Formula & Symmetry & experiment & Theory & Remark & Result \\
\hline
Cs2(O2)Cl & C2/m & - & r2SCAN+rVV10 & - & energy above hull 21 meV/atom; cohesive energy 3.24 eV/atom; density 4.24 g/cm³ \\
V$_2$HfSrO$_8$ & C2/m & - & DFT-r2SCAN & - & energy above hull 1 meV/atom; cohesive energy 6.43 eV/atom; density 4.48 g/cm³; formation energy with spin-orbit coupling -3.079 eV/atom \\
VOF & P2$_1$/c & VOF (rutile, P42/mnm): density = 4.41 g/cm³ (X-ray density, X-ray cell) & r2SCAN+U & - & energy above hull 39 meV/atom; density 4.34 g/cm³ \\
Sr$_6$I$_7$Br$_5$ & Amm2 & - & r2SCAN+rVV10 & - & energy above hull 77 meV/atom; cohesive energy 3.72 eV/atom; density 3.83 g/cm³; formation energy with spin-orbit coupling -2.079 eV/atom \\
Mn$_2$GdO$_5$ & Pbam & density = 6.46 g/cm³ (X-ray) & r2SCAN+U & - & energy above hull 0.0 meV/atom; density 6.43 g/cm³ \\
ZnNdFrSe$_3$ & Cmcm & - & r2SCAN+rVV10 & 4f levels left out & energy above hull 0.0 meV/atom; density 5.81 g/cm³; formation energy with spin-orbit coupling -1.612 eV/atom \\
CuRbF$_5$ & P4/mmm & - & DFT-r2SCAN & - & energy above hull 21 meV/atom; cohesive energy 3.17 eV/atom; density 3.53 g/cm³ \\
K2BaPb3O8 & R3m & - & DFT-r2SCAN & - & energy above hull 74 meV/atom; cohesive energy 3.94 eV/atom; density 6.35 g/cm³; formation energy with spin-orbit coupling -1.391 eV/atom \\
Tl3Sm2ErSe6 & C2/m & - & r2SCAN+rVV10 & 4f levels left out & energy above hull 2 meV/atom; density 7.42 g/cm³; formation energy with spin-orbit coupling -1.563 eV/atom \\
CoN2F2 & P-3m1 & - & r2SCAN+rVV10 & - & energy above hull 69 meV/atom; cohesive energy 4.58 eV/atom; density 3.05 g/cm³ \\
ErMoO4Cl & C2/m & - & DFT-r2SCAN & 4f levels left out & energy above hull 0.0 meV/atom; density 5.11 g/cm³ \\
Nb$_{13}$LiO$_{33}$ & C2/m & - & DFT-r2SCAN & - & energy above hull 22 meV/atom; cohesive energy 6.67 eV/atom; density 4.37 g/cm³ \\
Sc$_7$PtBr$_{12}$ & R-3 & - & r2SCAN+rVV10 & - & energy above hull 0.0 meV/atom; cohesive energy 4.43 eV/atom; density 4.59 g/cm³; formation energy with spin-orbit coupling -1.756 eV/atom \\
VMgO$_2$ & Fd-3m & - & r2SCAN+U & - & energy above hull 3 meV/atom; density 4.60 g/cm³ \\
Rb5NaAs2 & P63/mmc & - & r2SCAN+rVV10 & - & energy above hull 39 meV/atom; cohesive energy 1.84 eV/atom; density 3.02 g/cm³ \\
Ba2TbInSe5 & Cmc21 & - & r2SCAN+rVV10 & 4f levels left out & energy above hull 0.0 meV/atom; density 5.85 g/cm³ \\
Rb2CdP2O7 & P21/c & - & DFT-r2SCAN & - & energy above hull 0.0 meV/atom; cohesive energy 4.76 eV/atom; density 3.63 g/cm³ \\
HoZnAsO & P4/nmm & - & DFT-r2SCAN & 4f levels left out & energy above hull 0.0 meV/atom; density 7.88 g/cm³ \\
GaGeS & R-3m & - & r2SCAN+rVV10 & - & energy above hull 50 meV/atom; cohesive energy 3.86 eV/atom; density 4.36 g/cm³ \\
WGd$_6$O$_{12}$ & R-3 & WGd6O12 (phase not stated): formation enthalpy = -6410.3 kJ/mol (298 K) & DFT-r2SCAN & - & energy above hull 0.0 meV/atom; cohesive energy 7.00 eV/atom; density 8.18 g/cm³; formation energy with spin-orbit coupling -3.513 eV/atom \\
Sr3CaBr6Cl2 & C2/m & - & r2SCAN+rVV10 & - & energy above hull 76 meV/atom; cohesive energy 4.09 eV/atom; density 3.43 g/cm³ \\
UTeBr & Pmmn & - & r2SCAN+rVV10 & - & energy above hull 99 meV/atom; cohesive energy 4.63 eV/atom; density 6.55 g/cm³; formation energy with spin-orbit coupling -1.251 eV/atom \\
AmBeKF$_6$ & P2$_1$/m & - & DFT-r2SCAN & - & energy above hull 10 meV/atom; cohesive energy 5.02 eV/atom; density 5.30 g/cm³; formation energy with spin-orbit coupling -3.675 eV/atom \\
CrCa$_2$N$_3$ & C2/c & - & DFT-r2SCAN & - & energy above hull 39 meV/atom; cohesive energy 4.79 eV/atom; density 3.55 g/cm³ \\